Simulation summary

* V2CoRaNa2O8 (P-3): r2SCAN+U valence-band hole effective mass within the ab plane 3.5 m₀, m_h* along c 5.8 m₀
* ordered Ba0.5Sr0.5Ge2 (Immm): r2SCAN volume-normalized absorption cross section of a small nanosphere in water (400–700 nm) 14 μm²/μm³, volume-normalized absorption cross section of a small nanosphere in water (700–1350 nm) 12 μm²/μm³
* C3H3F3LiNO3S (P2_1/c): r2SCAN+rVV10 principal EFG component V_zz at the Li site -0.054 ×10²¹ V/m², (V_xx − V_yy)/V_zz at the Li site 0.95, abs(C_Q) for Li 0.053 MHz, highest-frequency Li NQR line 0.030 MHz, principal EFG component V_zz at the N site -6.71 ×10²¹ V/m², (V_xx − V_yy)/V_zz at the N site 0.02
* hafnon (HfSiO4), H in an interstitial position next to P at the Si position: HSE06 (remark: some electrons of P_Si–H_i(-4) may be the host's own) spin magnetic moment in the -4 charge state 0 μB